Simulation summary

crystal & space group & method & remark & result \\
\hline
10H-zinc monosulfide & P6$_{3}$mc, No. 186 & PBEsol & - & unit-cell volume 385.2 Å³; number of atoms in the cell 20 \\
cubic In$_{15}$AgAs$_{16}$ & I$\bar{4}$3m, No. 217 & r²SCAN+rVV10 & - & unit-cell volume 1786 Å³; number of formula units Z 2 \\
rhombohedral W$_{2}$ScB$_{6}$ & R$\bar{3}$m, No. 166 & PBE & - & unit-cell volume (hexagonal axes) 244.4 Å³; number of atoms in the cell 27 \\
TaNbC2 & R-3m & PBE & - & unit-cell volume (hexagonal axes) 134.7 Å³; number of atoms in the cell 12 \\
orthorhombic ZnHf$_{3}$N & Cmcm, No. 63 & r²SCAN & - & unit-cell volume (Z = 4) 326.0 Å³; volume per atom 16.30 Å³ \\
monoclinic AlLaSeS & Pm, No. 6 & HSE06 & - & unit-cell volume (Z = 1) 94.48 Å³; volume per atom 23.62 Å³ \\
CrVO4-type indium orthophosphate & - & PBEsol+D3 & doubtful: it relaxed to a cell whose proportions differ from the given one's by over 8% & unit-cell volume 267.5 Å³; number of atoms in the cell 24 \\
tetragonal Pt$_{2}$SrSbAs & P4/nmm, No. 129 & r²SCAN & - & unit-cell volume 217.0 Å³; number of formula units Z 2; volume per atom 21.70 Å³ \\
monoclinic Al$_{4}$GaIn$_{3}$P$_{6}$As$_{2}$ & Cm, No. 8 & PET-OMAD-S (machine-learned potential) & - & unit-cell volume 728.6 Å³; number of formula units Z 2 \\
hexagonal CuNiLi$_{4}$N$_{2}$ & P6/mmm, No. 191 & r²SCAN & - & unit-cell volume (Z = 1) 85.84 Å³ \\
cubic Sn$_{2}$Sc$_{6}$O & Fm$\bar{3}$m, No. 225 & r²SCAN & - & unit-cell volume 718.6 Å³; number of formula units Z 4 \\
monoclinic Cu$_{2}$Sr$_{4}$O$_{7}$ & P2$_{1}$/c, No. 14 & r²SCAN+U & - & unit-cell volume (Z = 2) 360.6 Å³ \\